Simulation summary

Within DFT (r2SCAN), Ca2Cu3O4Br2 (I4/mmm) is found to have a total magnetic moment of 1.00 μB/formula unit.
CoNi2Pd (P4/mmm) was studied in DFT (r2SCAN), where its total magnetic moment equals 3.65 μB/formula unit.
Ga4 Pt4 Tb3 (Immm) was studied in DFT (r2SCAN) (remark: 4f moments left out), where its total magnetic moment equals 0.00 μB/formula unit.
Within r2SCAN+rVV10, Li2 Mo3 Te4 (P-1) is found to have a total magnetic moment of 0.00 μB/formula unit.
Within r2SCAN+U, Ac1 Al1 O6 Pu1 (P312) is found to have a total magnetic moment of 2.00 μB/formula unit.
Within DFT (r2SCAN), Zr6IrBi2 (P-62m) is found to have a total magnetic moment of 0.00 μB/formula unit.
Mg12C15H16Br24 (P3) was studied in DFT (r2SCAN), where its total magnetic moment equals 0.00 μB/formula unit.
Within DFT (r2SCAN), Cu2 Gd3 Sb4 Zn1 (I-42d) (remark: the magnetic order is undecided) is found to have a total magnetic moment of 7.53 μB/formula unit.
As1 Ca8 O38 Ta11 (P2) was studied in r2SCANh, where its total magnetic moment equals 0.00 μB/formula unit.
Ag2 Br8 Cd3 (R-3m) was studied in r2SCAN+rVV10, where its total magnetic moment equals 0.00 μB/formula unit.
As2 La1 Ru2 (I4/mmm) was studied in DFT (PBE), where its total magnetic moment equals 0.00 μB/formula unit.
HfZrSiI2 (P3m1) was studied in r2SCAN+rVV10, where its total magnetic moment equals 0.00 μB/formula unit.
Ag3 Co1 Ni4 (Cmmm) was studied in N12 (remark: another spin order may be lower), where its total magnetic moment equals 3.36 μB/formula unit.
Within DFT (r2SCAN), YIn2 (P63/mmc) is found to have a total magnetic moment of 0.00 μB/formula unit.
Al1 N3 Y4 (P63/mmc) was studied in r2SCAN+rVV10, where its total magnetic moment equals 0.00 μB/formula unit.
Within DFT (r2SCAN), MnCu7 (Fm-3m) is found to have a total magnetic moment of 0.00 μB/formula unit.